Calculated properties

r²SCAN+rVV10 predicts that triclinic AlPSSe3 (space group P1) has a Pugh's ratio B/G of 1.59, a longitudinal wave velocity of 3.68 km/s, a transverse elastic wave velocity v_t of 2.15 km/s, an average speed of sound of 2.38 km/s, a Debye temperature (Θ_D) of 243 K and a minimum phonon thermal conductivity of 0.52 W/m-K.
r2SCAN meta-GGA predicts that monoclinic Ag3F6Mg (space group P2_1/c) has an E_above_hull of 28 meV/atom, an atomization energy per atom of 3.55 eV per atom and a calculated density of 5.75 g/cm3.
r2SCAN meta-GGA predicts that tetragonal Ag2BeSe4Si (space group I-4) has a wavenumber of the most intense infrared band of 467 1/cm, an integrated intensity of the strongest infrared absorption band of 887 km/mol, an IR intensity summed over all modes of 2546 km/mol and a highest polar LO phonon frequency of 489 1/cm.
DFT (PBEsol) predicts that Sc3SeS2 (space group Immm) has a calculated density of 4.29 g/cm3, a decomposition energy ΔE_d (compound minus competing phases) of 60 meV/atom and an electronic DOS g(E_F) of 0.52 per eV per atom.
r2SCAN meta-GGA gives triclinic Ni3PtRu (space group P-1) a Ni 3d PDOS at E_F (states/eV/Ni atom) of 1.18, a Ru 4d PDOS at E_F (states/eV/Ru atom) of 1.54 and a Pt 5d PDOS at E_F (states/eV/Pt atom) of 0.71.
r2SCAN meta-GGA predicts that rhombohedral BrHN2Sr4 (space group R-3m) (remark: without LO-TO splitting) has a top zone-centre optical mode of 767 1/cm.
r²SCAN+U predicts that tetragonal MnO4Sn (space group I4_1md) has an energy separation to the next valence band of the same spin of 0.29 eV.
r2SCAN meta-GGA gives Sr2RhHfO6 (space group C2/m) a hafnium electric field gradient (V_zz) of 1.82 ×10²¹ V/m², an asymmetry parameter of the electric field gradient at Hf of 0.73, a Hf quadrupolar coupling magnitude of 149 MHz and a maximum hafnium nuclear quadrupole resonance (NQR) frequency of 30.0 MHz.
r²SCAN+rVV10 predicts that α-SnWO4(010)/layered LiNbO2(0001) has a W_sep of 0.99 J/m², a minimum atom–atom distance between film and substrate of 1.94 Å and an interface dipole Δ of 2.27 eV.
r²SCAN+rVV10 predicts that Eu2BiO (space group I4/mcm) has a ΔE_f of -2.1 eV per atom.
r2SCAN meta-GGA predicts that rhombohedral Au4InMgSc2 (space group R-3m) has a Fermi-level density of states of 0.42 per eV per atom.
DFT (PBEsol) gives orthorhombic CaInLaZn (space group Imm2) an atomic volume of 27 Å³ per atom.
r²SCAN+rVV10 predicts that trigonal Cl9CsSb2Tl2 (space group P-3m1) has an E_above_hull of 24 meV/atom, an atomization energy per atom of 2.96 eV per atom, a calculated density of 4.31 g/cm3 and a SOC-corrected formation energy of -1.293 eV per atom.
r2SCAN meta-GGA gives Lu2MgS4 (space group Fd-3m) an electron DOS mass m_de of 0.45 m_0, an effective density of states at the conduction band edge at 300 K of 7.6e+18 per cm³, a ΔE to next CB of 0.40 eV, an effective hole mass of 1.1 m_0, a m*_DOS,h of 2.6 m_0 and a valence band effective density of states N_v at 300 K of 1e+20 per cm³.
r2SCAN meta-GGA predicts that LuCoSn (space group Pnma) has a 5s-projected electron count per Sn site in the occupied bands of 1.3, a centroid of the occupied Sn 5s PDOS (E_F = 0) of -8.09 eV, a 5p-projected electron count per Sn site in the occupied bands of 3.2 and a centroid of the occupied Sn 5p PDOS (E_F = 0) of -2.92 eV.
r2SCAN meta-GGA predicts that orthorhombic CrO4Ti (space group Cmmm) has an atomic volume of 10 Å³ per atom.
r²SCAN+D3(BJ) predicts that orthorhombic AlAs2Ga3InP3 (space group C222) (remark: doubtful: it includes the strain energy of another functional's geometry) has an energy of mixing ΔE_mix (reference states: In4AlP3As2 and Ga4AlP3As2, both in space group I-4m2) of 11.72 meV/atom.
r²SCAN+rVV10 gives KSnCl2F (space group P21/m) an E_above_hull of 0.0 meV/atom, an atomization energy per atom of 3.62 eV per atom, a calculated density of 3.41 g/cm3 and a SOC-corrected formation energy of -2.037 eV per atom.
HSE06 hybrid DFT gives monoclinic Ag2CoNi3 (space group P2/m) (remark: doubtful: the cell isn't fully relaxed) a ΔE_f of 0.1 eV per atom.
r2SCAN meta-GGA predicts that CaGa2WTe6 (space group P1) has a ΔE_f of -0.5 eV per atom.
r2SCAN meta-GGA predicts that hexagonal AgAu5Zn3 (space group P6_3/mcm) has an optical absorption per unit volume of a small spherical particle in water between 400 and 700 nm of 25 μm²/μm³ and an optical absorption per unit volume of a small spherical particle in water between 700 and 1350 nm of 1.9 μm²/μm³.
r²SCAN+rVV10 gives monoclinic Nb2PS10Tl (space group Pc) an atomic volume of 23 Å³ per atom.
r2SCAN meta-GGA gives tetragonal CN4Ti8 (space group P-4m2) an optical absorption per unit volume of a small spherical particle in water between 400 and 700 nm of 17 μm²/μm³ and an optical absorption per unit volume of a small spherical particle in water between 700 and 1350 nm of 4.9 μm²/μm³.
r2SCAN meta-GGA gives orthorhombic CuGa4PdSc2 (space group Amm2) a resistivity temperature coefficient α at 300 K of 0.36 % per K, a ρ(77 K) of 4.4 μΩ·cm, a resistivity of a 8 nm nanowire along the most favorable of the three axes at 300 K of 41 μΩ·cm, an electronic mean free path λ at T = 300 K weighted by contribution to the current of 10 nm, a Drude lifetime τ_D at T = 300 K of 15 fs and an electronic thermal conductivity LσT at 300 K (Wiedemann–Franz) of 26 W/m-K.